{"formula": "CmAtBr2", "sg": "C2/m, monoclinic", "xc": "r2SCAN+rVV10 shifted to the HSE06 gap", "direct absorption edge (α = 1 μm⁻¹) [eV]": 4.29, "calculated onset energy in excess of the band gap E_g [eV]": 0.43, "direct absorption edge (α = 10 μm⁻¹) [eV]": 4.43, "α at 589 nm (direct transitions only) [per μm]": 0.00, "maximum theoretical PV efficiency for a 0.5-micrometer-thick absorber (direct absorption only) [%]": 0.0}
{"formula": "AlTlZnSe3Te", "sg": "P1, triclinic", "case": "-0.5% (001) biaxial strain", "xc": "PET-MAD-S 1.6 (machine-learned potential)", "remark": "without LO-TO splitting", "top zone-centre optical mode [cm^-1]": 347}
{"formula": "LiSi2N3", "sg": "Cmc21, orthorhombic", "xc": "r2SCAN meta-GGA", "Li RMS displacement per axis at 0 K [Å]": 0.082, "Si RMS displacement per axis at 0 K [Å]": 0.038, "N RMS displacement per axis at 0 K [Å]": 0.049}
{"formula": "Ba3La4O9", "sg": "R3", "xc": "LC-ωPBE", "calculated band gap [eV]": 9.51}